DFT results

DFT-r2SCAN predicts that InSi3N5 in P212121 has a net magnetization of 0.00 μB/atom.
DFT-r2SCAN predicts that LiFeAs in P4/nmm has a net magnetization of 0.00 μB/atom.
PBE+D3 gives C15 ScCo2 a net magnetization of 0.54 μB/atom.
r2SCAN+rVV10 predicts that Ba6Nb5S17 in P1 has a net magnetization of 0.00 μB/atom.
r2SCAN+rVV10 predicts that Rb2Cr2GeSe6 in No. 12 has a net magnetization of 0.00 μB/atom.
DFT-r2SCAN predicts that TiWCrMn in No. 216 has a net magnetization of 0.20 μB/atom.
DFT-r2SCAN predicts that Ti2Mo2N3 in I4/mmm has a net magnetization of 0.00 μB/atom.
DFT-PBEsol predicts that Sc2Zr3N4 in No. 164 (remark: the magnetic order is undecided) has a net magnetization of 0.04 μB/atom.
r2SCAN+rVV10 gives GdSbI6 in No. 5 a net magnetization of 0.88 μB/atom.
DFT-r2SCAN gives Nd4Cu3Sb8 in No. 111 (remark: 4f moments left out) a net magnetization of 0.00 μB/atom.
DFT-r2SCAN predicts that Sn2Ge in R3m has a net magnetization of 0.00 μB/atom.
r2SCAN+U gives LaCuNb2O7Cl in No. 123 a net magnetization of 0.00 μB/atom.
DFT-r2SCAN gives FeAl2 in No. 227 a net magnetization of 0.00 μB/atom.
DFT-r2SCAN gives Ce2O2Se (cerium oxyselenide) in No. 164 a net magnetization of 0.00 μB/atom.
DFT-r2SCAN predicts that SrYSi4N7 in P63mc has a net magnetization of 0.00 μB/atom.